First-principles data

Calculations on tetragonal HfNbCu in P4/nmm with r2SCAN yield an intensity reflection coefficient at 450 nm of 53 %, an intensity reflection coefficient at 550 nm of 54 %, an intensity reflection coefficient at 633 nm of 54 % and an intensity reflection coefficient at 650 nm of 54 %.

Calculations on cubic ScCoRhSn in F-43m with r2SCAN yield an intensity reflection coefficient at 450 nm of 42 %, an intensity reflection coefficient at 550 nm of 49 %, an intensity reflection coefficient at 633 nm of 43 % and an intensity reflection coefficient at 650 nm of 44 %.

Calculations on tetragonal Nb5GaSi2 in I4/mcm with r2SCAN yield an intensity reflection coefficient at 450 nm of 52 %, an intensity reflection coefficient at 550 nm of 54 %, an intensity reflection coefficient at 633 nm of 56 % and an intensity reflection coefficient at 650 nm of 56 %.

With r2SCAN, we obtain for SrLa5Au6 in Cmmm an intensity reflection coefficient at 450 nm of 42 %, an intensity reflection coefficient at 550 nm of 66 %, an intensity reflection coefficient at 633 nm of 61 % and an intensity reflection coefficient at 650 nm of 59 %.

With r2SCAN, we obtain for cubic ZrCu4In in F-43m an intensity reflection coefficient at 450 nm of 57 %, an intensity reflection coefficient at 550 nm of 70 %, an intensity reflection coefficient at 633 nm of 71 % and an intensity reflection coefficient at 650 nm of 71 %.

Calculations on tetragonal Ca2Zn4InGa3 in P-4m2 with r2SCAN yield an intensity reflection coefficient at 450 nm of 53 %, an intensity reflection coefficient at 550 nm of 57 %, an intensity reflection coefficient at 633 nm of 54 % and an intensity reflection coefficient at 650 nm of 52 %.

With r2SCAN, we obtain for Sc2NiCu6 in C2/m an intensity reflection coefficient at 450 nm of 50 %, an intensity reflection coefficient at 550 nm of 52 %, an intensity reflection coefficient at 633 nm of 56 % and an intensity reflection coefficient at 650 nm of 57 %.